hexagonal Sn₄Th₅ (No. 193) was studied in r2SCAN, where its states at the Fermi level per eV per atom of its element (Th 6d) equals 0.72, its states at the Fermi level per eV per atom of its element (Th 5f) equals 0.22, its states at the Fermi level per eV per atom of its element (Sn 5s) equals 0.011 and its states at the Fermi level per eV per atom of its element (Sn 5p) equals 0.25. chalcopyrite As₂SnZn was studied in r2SCAN+rVV10, where its density equals 5.55 g/cm³, its energy above competing phases equals -98 meV/atom and its cohesive energy equals 3.07 eV/atom. Experiment gives it a density of 5.53 g/cm³ (chalcopyrite, pycnometric). Ti10Sn3Sb3 (P-62m) was studied in r2SCAN+DMFT at 600 K with a fixed double counting, where its magnetic ions' share of the states at the poorer edge of the gap by DMFT, taken as 0 if there is no gap or a wide band sets it equals 0.00 %. Within r2SCAN, Ba2Zn3InGa4 (P-4m2) is found to have an interband ε2 (3 eV) of 16 and an interband ε2 (5 eV) of 5.1. Within r2SCAN, orthorhombic CoGe₃Zr (No. 65) is found to have a states at the Fermi level per eV per atom of its element (Zr 4d) of 0.52, a states at the Fermi level per eV per atom of its element (Co 3d) of 0.51, a states at the Fermi level per eV per atom of its element (Ge 4s) of 0.020 and a states at the Fermi level per eV per atom of its element (Ge 4p) of 0.12. Within r2SCAN, tetragonal Ca₃N₃Ni₄Si₄ (No. 139) is found to have a states at the Fermi level of 0.26 per eV per atom. hexagonal Au₇Pt₂ (No. 189) was studied in r2SCAN, where its nearest neighbours (Pt–Au) equals 2.75 Å and its nearest neighbours (Au–Au) equals 2.81 Å. Within PBEsol, orthorhombic AgBaLaS₃ (No. 63) is found to have a lowest optical phonon at the zone centre (negative if imaginary) of 49.07 cm⁻¹, a mean electronic relative permittivity of 6.588 and a long-wavelength refractive index (mean over directions) of 2.567. Within r2SCAN, orthorhombic LiNdO₆Ti₂ (No. 26) is found to have a bulk over shear modulus of 1.97, a longitudinal sound speed of 6.87 km/s, a transverse sound speed of 3.78 km/s, a mean sound speed of 4.21 km/s, a Debye temperature of 560 K and a minimum lattice thermal conductivity of 1.6 W/(m K). The (001) surface of Sn3SiO8 (Immm) was studied in r2SCAN, where its surface ionization energy equals 7.52 eV. Within r2SCAN, D024 Ni₃Ti is found to have a unscreened plasma energy of free electrons of 1.98 eV, a least unscreened plasma energy over polarisations of 1.88 eV, a sunlight absorbed by an opaque piece of 36 %, a daylight through a 10 nm film of 7 % and a mean interband ε2 from 800 to 2500 nm of 36. Within r2SCAN+rVV10, Fr2LiBiBr6 (Fm-3m) is found to have a vibrational free energy (50 K) of 13 meV/atom, a vibrational free energy (100 K) of 2 meV/atom, a vibrational free energy (200 K) of -35 meV/atom, a vibrational free energy (298 K) of -85 meV/atom, a vibrational free energy (600 K) of -280 meV/atom and a vibrational free energy (1000 K) of -599 meV/atom. cubic AlAuZr (No. 216) was studied in MS2, where its formation energy equals -0.62 eV per atom. Within r2SCAN, orthorhombic PtTaTi₂ (No. 40) is found to have a states at the Fermi level of 0.70 per eV per atom. tavorite-type FLiO₄PV was studied in r2SCAN+U, where its shear modulus equals 55 GPa and its Young's modulus equals 136 GPa. the cubic LaRu₂(111)/trigonal AlPO₄(0001) interface was studied in r2SCAN+rVV10 (remark: this method failed a lab check: work of separation), where its work of separation equals 2.72 J/m².